Simulation summary

With r2SCAN, we obtain for CaCuSi₂ [P2₁/m] an E_hull of 34 meV/atom, an atomization energy per atom of 4.26 eV/atom, a DOS at the Fermi level of 0.18 per eV per atom, a band-structure Sommerfeld coefficient γ_band of 1.72 mJ/(mol K²) and a theoretical density of 3.76 g/cm³.

Calculations on InTiSe₂ [P6̄m2] with r2SCAN yield an E_hull of 88 meV/atom, an atomization energy per atom of 3.97 eV/atom, a DOS at the Fermi level of 0.51 per eV per atom, a band-structure Sommerfeld coefficient γ_band of 4.84 mJ/(mol K²) and a theoretical density of 5.55 g/cm³.